Task: estimate the r2SCAN+U result for ZrWO4 (space group R-3m).
Answer: shear modulus 149 GPa and elastic modulus 379 GPa

Task: estimate the r2SCAN result for Zr2Ta3Si4 (space group Pnma).
Answer: shear modulus 116 GPa and elastic modulus 289 GPa

Q: What does r2SCAN give for WMo4 (space group C2/m)?
A: The shear modulus is 133 GPa, the elastic modulus is 345 GPa, the Poisson's ratio (μ) is 0.30, the density is 12 g cm⁻³, the bulk modulus of elasticity is 282 GPa and the universal elastic anisotropy (AU) is 0.18.

Q: What does r2SCAN give for PaMn2Ge2 (space group I4/mmm)?
A: The shear modulus is 64 GPa and the elastic modulus is 160 GPa.

Q: What does r2SCAN+rVV10 give for rhombohedral SbI3?
A: The shear modulus is 8 GPa and the elastic modulus is 19 GPa.

Task: estimate the r2SCAN result for Ba4In3 (space group R-3).
Answer: shear modulus 9.1 GPa, elastic modulus 24.0 GPa, Poisson's ratio (μ) 0.32, density 5.24 g cm⁻³, bulk modulus of elasticity 21.9 GPa and universal elastic anisotropy (AU) 1.8

Q: What does r2SCAN give for LaAg2SnSi (space group I4mm)?
A: The shear modulus is 45.0 GPa, the elastic modulus is 114 GPa, the Poisson's ratio (μ) is 0.27, the density is 7.52 g cm⁻³, the bulk modulus of elasticity is 83.6 GPa and the universal elastic anisotropy (AU) is 0.23.

Q: What does r2SCAN give for BaCa2WN4 (space group Pmn2_1)?
A: The shear modulus is 26.1 GPa, the elastic modulus is 70.8 GPa, the Poisson's ratio (μ) is 0.36, the density is 5.15 g cm⁻³, the bulk modulus of elasticity is 77.2 GPa and the universal elastic anisotropy (AU) is 1.4.

Task: estimate the r2SCAN+rVV10 result for TcCl3 (space group R-3m).
Answer: shear modulus 8.2 GPa, elastic modulus 21.0 GPa, Poisson's ratio (μ) 0.27, density 3.39 g cm⁻³, bulk modulus of elasticity 11.8 GPa and universal elastic anisotropy (AU) 2.7

Q: What does r2SCAN give for La2LuMgSi2O9F (space group P1)?
A: The shear modulus is 54 GPa and the elastic modulus is 137 GPa.

Q: What does r2SCAN+rVV10 give for PdPt2Te6 (space group P-31m)?
A: The shear modulus is 33.2 GPa, the elastic modulus is 83.8 GPa, the Poisson's ratio (μ) is 0.26, the density is 9.38 g cm⁻³, the bulk modulus of elasticity is 50.9 GPa and the universal elastic anisotropy (AU) is 1.8.

Task: estimate the r2SCAN result for Li2MoO3(TeO3) (space group P2_1/c).
Answer: shear modulus 31.4 GPa, elastic modulus 79.0 GPa, Poisson's ratio (μ) 0.26, density 4.53 g cm⁻³, bulk modulus of elasticity 53.2 GPa and universal elastic anisotropy (AU) 0.69
In the lab, it shows a density of 4.548 g/cm³ (X-ray density, X-ray structure determination).

Task: estimate the r2SCAN result for CaGaSn (space group P6_3/mmc).
Answer: shear modulus 34 GPa and elastic modulus 81 GPa

Q: What does r2SCAN give for Ti3Nb2B6 (space group Cmmm)?
A: The shear modulus is 213 GPa, the elastic modulus is 497 GPa, the Poisson's ratio (μ) is 0.17, the density is 5.77 g cm⁻³, the bulk modulus of elasticity is 248 GPa and the universal elastic anisotropy (AU) is 0.09.

Task: estimate the r2SCAN result for IrAu3Zn4 (space group P4/mmm).
Answer: shear modulus 36.9 GPa, elastic modulus 102 GPa, Poisson's ratio (μ) 0.39, density 14.4 g cm⁻³, bulk modulus of elasticity 153 GPa and universal elastic anisotropy (AU) 2.9

Task: estimate the r2SCAN result for SrMg2F6 (space group P-31m).
Answer: shear modulus 34 GPa and elastic modulus 87 GPa

Q: What does r2SCAN give for Ca2LaPdPt2Sn3 (space group Amm2)?
A: The shear modulus is 39.2 GPa, the elastic modulus is 102 GPa, the Poisson's ratio (μ) is 0.31, the density is 8.69 g cm⁻³, the bulk modulus of elasticity is 87.5 GPa and the universal elastic anisotropy (AU) is 0.12.

Q: What does r2SCAN give for ThGeO4 (space group I4_1/a)?
A: The shear modulus is 71 GPa and the elastic modulus is 189 GPa.

Q: What does r2SCAN give for LaSc(BO3)2 (space group R-3)?
A: The shear modulus is 51.4 GPa, the elastic modulus is 138 GPa, the Poisson's ratio (μ) is 0.34, the density is 4.24 g cm⁻³, the bulk modulus of elasticity is 137 GPa and the universal elastic anisotropy (AU) is 1.9.

Task: estimate the r2SCAN result for FeRuIr6 (space group P4/mmm).
Answer: shear modulus 208 GPa, elastic modulus 518 GPa, Poisson's ratio (μ) 0.24, density 19.5 g cm⁻³, bulk modulus of elasticity 335 GPa and universal elastic anisotropy (AU) 0.25

Task: estimate the r2SCAN result for Mn3Co4As (space group I4/mmm).
Answer: shear modulus 110 GPa, elastic modulus 280 GPa, Poisson's ratio (μ) 0.27, density 8.50 g cm⁻³, bulk modulus of elasticity 204 GPa and universal elastic anisotropy (AU) 0.46

Q: What does r2SCAN give for V6GaSi (space group Pm-3)?
A: The shear modulus is 77 GPa and the elastic modulus is 203 GPa.

Q: What does r2SCAN+rVV10 give for Ba3Sr2CaTe6 (space group C2/m)?
A: The shear modulus is 20.9 GPa, the elastic modulus is 52.3 GPa, the Poisson's ratio (μ) is 0.25, the density is 4.92 g cm⁻³, the bulk modulus of elasticity is 35.1 GPa and the universal elastic anisotropy (AU) is 1.2.

Task: estimate the r2SCAN result for LiMg6GaO8 (space group Fm-3m).
Answer: shear modulus 124 GPa and elastic modulus 297 GPa

Q: What does r2SCAN+U give for Na2UO2(BO3) (space group Cmcm)?
A: The shear modulus is 45.5 GPa, the elastic modulus is 114 GPa, the Poisson's ratio (μ) is 0.25, the density is 5.42 g cm⁻³, the bulk modulus of elasticity is 63.5 GPa and the universal elastic anisotropy (AU) is 1.8.

Q: What does PBEsol give for Nb6PdPt (space group Pm-3)?
A: The shear modulus is 85 GPa and the elastic modulus is 226 GPa.

Q: What does r2SCAN+U+rVV10 give for CuGa2(SeO3)4 (space group P21/c)?
A: The shear modulus is 20 GPa and the elastic modulus is 49 GPa.

Task: estimate the r2SCAN+rVV10 result for C12H12N2Te2 (space group P-1).
Answer: shear modulus 5.7 GPa, elastic modulus 14.6 GPa, Poisson's ratio (μ) 0.28, density 2.33 g cm⁻³, bulk modulus of elasticity 10.6 GPa and universal elastic anisotropy (AU) 2.4

Task: estimate the r2SCAN result for Zr2AuN (space group Cmcm).
Answer: shear modulus 84.1 GPa, elastic modulus 218 GPa, Poisson's ratio (μ) 0.30, density 10.2 g cm⁻³, bulk modulus of elasticity 179 GPa and universal elastic anisotropy (AU) 0.64

Task: estimate the r2SCAN result for Al2W3O12 (space group Pbcn).
Answer: shear modulus 42.1 GPa, elastic modulus 100 GPa, Poisson's ratio (μ) 0.19, density 5.06 g cm⁻³, bulk modulus of elasticity 51.6 GPa and universal elastic anisotropy (AU) 0.38
Experiment gives it a density of 5080 kg/m³, or 5.08 g/cm³.

Q: What does r2SCAN+rVV10 give for C12H19Ga (space group P-1)?
A: The shear modulus is 6.0 GPa, the elastic modulus is 15.1 GPa, the Poisson's ratio (μ) is 0.26, the density is 1.40 g cm⁻³, the bulk modulus of elasticity is 10.3 GPa and the universal elastic anisotropy (AU) is 0.36.

Task: estimate the r2SCAN result for Pt5ZnAl2 (space group Cmmm).
Answer: shear modulus 93.4 GPa, elastic modulus 246 GPa, Poisson's ratio (μ) 0.32, density 15.7 g cm⁻³, bulk modulus of elasticity 224 GPa and universal elastic anisotropy (AU) 0.36